Calculated properties

According to RPA+ on r2SCAN's orbitals, Na migration by the interstitial mechanism in Y2O3 (bixbyite, charge +1) (remark: this method missed its lab check) has a barrier to long-range migration in 3D of 1.14 eV.

At the r2SCAN with HSE06 band edges level, the Zn vacancy (VZn) in MgZnO2 (space group R-3m, #166) (in the growth that favours it most) shows an E_form (E_F at midgap) of 1.13 eV.

According to DFT (r2SCAN), the (101) surface plane of Li2CaMgAl2N4 (space group P21, #4) has a surface energy per unit area of 1.20 J m⁻².

At the DFT (r2SCAN) level, Ti3Al (space group I4/mmm) shows a density of states N(E) averaged over approximately E_F ± 0.4 eV of 1.001 states/eV per atom.

According to r2SCAN+rVV10, the (102) surface plane of Bi2OSe2 (space group P4/nmm, #129) (outermost layer Se, subsurface Se and O) has an outward shift δz of outer Se atoms with respect to mid-slab of 0.40 Å.

At the DFT (r2SCAN) level, HfV2B4 (space group Immm, #71) shows an ε″ (interband, 0.5 eV) of 66, an ε″ (interband, 0.75 eV) of 49, an ε″ (interband, 1 eV) of 41, an ε″ (interband, 1.25 eV) of 32, an ε″ (interband, 1.5 eV) of 31 and an ε″ (interband, 2 eV) of 21.

According to HSE06+BSE, CHCl3 (space group P63, #173) (at 3 GPa) has a binding energy E_b of the lowest-energy direct exciton of 2.338 eV, an energy of the first bright exciton of 4.857 eV and a n at 589 nm including e–h interaction of 1.827.

At the DFT (r2SCAN) level, Dy3NiGaSe7 (space group P63) shows a square root of the per-axis mean-square displacement (MSD) of Dy at 298 K of 0.100 Å, a square root of the per-axis mean-square displacement (MSD) of Ni at 298 K of 0.102 Å, a square root of the per-axis mean-square displacement (MSD) of Ga at 298 K of 0.094 Å and a square root of the per-axis mean-square displacement (MSD) of Se at 298 K of 0.094 Å.